First-principles data

compound; symmetry; theory; result
ZnMnSn2O6; R3; r2SCAN+U; unit cell volume (hexagonal axes, 30 atoms) 352.5 Å³
AlScMg₂O₅; No. 194; DFT-r2SCAN; unit cell volume (Z = 2) 197.8 Å³
Cd₂Ag₃CuSi₂Te₈; No. 5; DFT-PBEsol; unit cell volume (32 atoms) 950.5 Å³
simple cubic Sn; -; DFT-PBE; "unit cell volume 29.25 Å³; number of atoms in the cell 1; volume per atom 29.25 Å³"
MgCd3Zn3Se7; R3m; DFT-PBEsol; "unit cell volume (hexagonal axes) 1065 Å³; number of atoms in the cell 42; volume per atom 25.36 Å³"
In₂Au₄Ba₃; No. 12; DFT-r2SCAN; "unit cell volume 531.4 Å³; number of atoms in the cell 18"
NaAgCdS2; P3m1; PET-OMAD-S (machine-learned potential); "unit cell volume (5 atoms) 105.8 Å³; volume per atom 21.16 Å³"
W3Al; Pm-3n; DFT-r2SCAN; "unit cell volume 122.9 Å³; number of atoms in the cell 8"
Ca₅Se₄S; No. 71; DFT-r2SCAN; "unit cell volume 510.4 Å³; number of formula units Z 2; volume per atom 25.52 Å³"
Ca4GaSi3; Pmm2; DFT-r2SCAN; unit cell volume (Z = 1) 195.0 Å³
Fe3Pt4Cu; P4/mmm; DFT-PBEsol; "unit cell volume 106.9 Å³; number of atoms in the cell 8; volume per atom 13.36 Å³"
NbHfO₄; No. 119; DFT-r2SCAN; "unit cell volume (12 atoms) 165.0 Å³; volume per atom 13.75 Å³"